Q: What does r2SCAN+rVV10 give for C₁₀H₁₂ClN₃O (P-1, no. 2)?
A: The field gradient Vzz (O) is -13.3 ×10²¹ V/m², the field gradient's asymmetry (O) is 0.58, the quadrupole coupling size (O) is 8.24 MHz, the highest NQR line (O) is 2.34 MHz, the field gradient Vzz (Cl) is -2.25 ×10²¹ V/m² and the field gradient's asymmetry (Cl) is 0.79.

Task: estimate the r²SCAN result for Ti₂RuCu (P4/mmm, no. 123).
Answer: field gradient Vzz (Ti) 2.24 ×10²¹ V/m², field gradient's asymmetry (Ti) 0.44, quadrupole coupling size (Ti) 13.4 MHz, highest NQR line (Ti) 2.81 MHz, field gradient Vzz (Ru) -2.92 ×10²¹ V/m² and field gradient's asymmetry (Ru) 0.00

Q: What does r²SCAN give for Mg₆ZnGa (I4/mmm, no. 139)?
A: The field gradient Vzz (Zn) is -0.83 ×10²¹ V/m², the field gradient's asymmetry (Zn) is 0.00, the quadrupole coupling size (Zn) is 2.45 MHz, the highest NQR line (Zn) is 0.735 MHz, the field gradient Vzz (Ga) is -2.13 ×10²¹ V/m² and the field gradient's asymmetry (Ga) is 0.00.

Q: What does r²SCAN give for Sc₃AgGa₂ (P-3m1, no. 164)?
A: The field gradient Vzz (Ag) is 0.26 ×10²¹ V/m² and the field gradient's asymmetry (Ag) is 0.00.

Q: What does r²SCAN give for Ba₃InSn₂O₉ (P-3m1, no. 164)?
A: The field gradient Vzz (In) is -0.69 ×10²¹ V/m², the field gradient's asymmetry (In) is 0.00, the quadrupole coupling size (In) is 12.9 MHz, the highest NQR line (In) is 2.15 MHz, the field gradient Vzz (Sn) is 0.31 ×10²¹ V/m² and the field gradient's asymmetry (Sn) is 0.00.

Task: estimate the r²SCAN result for stillwellite-type PrGeBO₅ (P3₁, no. 144).
Answer: field gradient Vzz (Ge) -10.9 ×10²¹ V/m², field gradient's asymmetry (Ge) 0.86, quadrupole coupling size (Ge) 51.5 MHz, highest NQR line (Ge) 8.03 MHz, field gradient Vzz (B) 0.52 ×10²¹ V/m² and field gradient's asymmetry (B) 0.83

Task: estimate the r²SCAN result for TlCoPaS₃ (Cmcm, no. 63).
Answer: field gradient Vzz (Tl) 3.71 ×10²¹ V/m², field gradient's asymmetry (Tl) 0.93, field gradient Vzz (Co) 6.10 ×10²¹ V/m², field gradient's asymmetry (Co) 0.36, quadrupole coupling size (Co) 61.9 MHz and highest NQR line (Co) 13.1 MHz

Task: estimate the r²SCAN result for Ru₇B₃ (P6₃mc, no. 186).
Answer: field gradient Vzz (B) -0.54 ×10²¹ V/m², field gradient's asymmetry (B) 0.17, quadrupole coupling size (B) 0.529 MHz and highest NQR line (B) 0.266 MHz

Q: What does r2SCAN+rVV10 give for GdSeCl (Pmmn, no. 59)?
A: The field gradient Vzz (Cl) is -3.33 ×10²¹ V/m², the field gradient's asymmetry (Cl) is 0.68, the quadrupole coupling size (Cl) is 6.58 MHz and the highest NQR line (Cl) is 3.54 MHz.

Task: estimate the r²SCAN result for Pd12Au3Sb (P4/mmm).
Answer: field gradient Vzz (Sb) -4.01 ×10²¹ V/m², field gradient's asymmetry (Sb) 0.00, quadrupole coupling size (Sb) 52.6 MHz and highest NQR line (Sb) 15.8 MHz

Q: What does r²SCAN give for SnRuSe (P21/c)?
A: The field gradient Vzz (Sn) is 28.1 ×10²¹ V/m², the field gradient's asymmetry (Sn) is 0.36, the field gradient Vzz (Ru) is 4.06 ×10²¹ V/m², the field gradient's asymmetry (Ru) is 0.49, the quadrupole coupling size (Ru) is 45.2 MHz and the highest NQR line (Ru) is 13.0 MHz.

Task: estimate the r²SCAN result for Sc₂MgS (R-3m, no. 166).
Answer: field gradient Vzz (Sc) 1.10 ×10²¹ V/m², field gradient's asymmetry (Sc) 0.00, quadrupole coupling size (Sc) 5.85 MHz, highest NQR line (Sc) 1.25 MHz, field gradient Vzz (Mg) -1.81 ×10²¹ V/m² and field gradient's asymmetry (Mg) 0.00

Task: estimate the r2SCAN+rVV10 result for C₁₈H₁₂FeN₅O₃ (P2₁, no. 4).
Answer: field gradient Vzz (Fe) 9.35 ×10²¹ V/m² and field gradient's asymmetry (Fe) 0.16

Q: What does r²SCAN give for Th₃Pt₄Al₄ (Immm, no. 71)?
A: The field gradient Vzz (Al) is 1.54 ×10²¹ V/m², the field gradient's asymmetry (Al) is 0.37, the quadrupole coupling size (Al) is 5.47 MHz and the highest NQR line (Al) is 1.60 MHz.

Task: estimate the r²SCAN result for Ba₆IrCu₂ (Pnnm, no. 58).
Answer: field gradient Vzz (Cu) 1.00 ×10²¹ V/m², field gradient's asymmetry (Cu) 0.13, quadrupole coupling size (Cu) 5.34 MHz and highest NQR line (Cu) 2.67 MHz

Q: What does r2SCAN+rVV10 give for C₂₄H₂₀N₆O₂ (P-1, no. 2)?
A: The field gradient Vzz (O) is 14.9 ×10²¹ V/m², the field gradient's asymmetry (O) is 0.73, the quadrupole coupling size (O) is 9.24 MHz and the highest NQR line (O) is 2.55 MHz.